Calculated properties

C10H21NO3 (P21) by r2SCAN with spin–orbit coupling -> SOC-induced valence-band spin splitting 2 meV, spin-splitting energy ΔE (CB) 0.00 meV
C₁₀H₁₂O₄S (P2₁) by r2SCAN with spin–orbit coupling -> SOC-induced valence-band spin splitting 0.00 meV, spin-splitting energy ΔE (CB) 0.00 meV